DFT results

crystal & space group & theory & remark & mixing energy relative to Ba$_{5}$SnS$_{6}$ and Sr$_{5}$SnS$_{6}$ in the C2/m structure [meV per atom] \\
\hline
Ba$_{2}$Sr$_{3}$SnS$_{6}$ & C2 & PBE0 & doubtful: it includes the strain energy of another functional's geometry & 8.831 \\